Compound, Symmetry, expt., Theory, Remark, Result
cubic SrO(100) covered by cubic ZrIr3(100), -, -, r²SCAN+rVV10, this method failed a lab check: work of separation, interfacial work of separation 1.43 J m⁻²
Sr2Ca2Cd2P2BiSb, #8, -, r²SCAN+SOC, -, V/N 28.9 Å³/atom
Yb2AmTaO6, P21/c, -, DFT (r2SCAN), -, E_f -3.28 eV per atom
FeNiSi4, #166, -, DFT (r2SCAN), -, V/N 12.7 Å³/atom
Ba2MgAg3As4, #115, -, DFT (r2SCAN), -, Ba 5p PDOS per atom integrated over occupied states 6.0; band center ε_5p − E_F of occupied Ba states -13.72 eV; Ag 4d PDOS per atom integrated over occupied states 9.8; band center ε_4d − E_F of occupied Ag states -4.86 eV; As 4s PDOS per atom integrated over occupied states 1.8; band center ε_4s − E_F of occupied As states -10.74 eV
Ba4Mg, I4/mmm, -, DFT (r2SCAN), -, reflectivity for light of wavelength 450 nm 45 %; reflectivity for light of wavelength 550 nm 51 %; reflectivity for light of wavelength 633 nm 52 %; reflectivity for light of wavelength 650 nm 52 %
Na2H2P2O6·6H2O, C2/c, "Na2H2P2O6(H2O)6 (phase not stated): refractive index 1.4855 (single crystal, at 589 nm, least principal value)", r²SCAN and r²SCAN+rVV10, -, high-frequency dielectric constant 2.30; ionic dielectric constant 2.43; refraction index 1.52; optical birefringence 0.017; normal-incidence reflectance below the band gap 0.042; electronic polarizability volume 19.2 Å³ per formula unit
PbO (lead monoxide), #42, -, r²SCAN+rVV10, -, monolayer ionization energy 5.09 eV; electron affinity (EA) of a single layer 2.16 eV; monolayer thickness between outermost atomic centers 2.77 Å; repeat distance per layer in the bulk 6.89 Å; shortest interlayer contact 4.12 Å